Calculated properties

* AlB2-type VB2: PBE unit cell volume (3 atoms) 23.68 Å³, volume per atom 7.893 Å³
* scheelite SrWO4 in I41/a, tetragonal: PET-MAD (a learned potential that was trained on r2SCAN), at its own relaxed structure and not DFT's unit cell volume 351.1 Å³, number of formula units Z 4
* BaCoGa4 in Pmma: r2SCAN unit cell volume 241.2 Å³, number of atoms in the cell 12, volume per atom 20.10 Å³
* LiPF6 in Fm-3m, cubic: r2SCAN+D4 unit cell volume (Z = 4) 376.2 Å³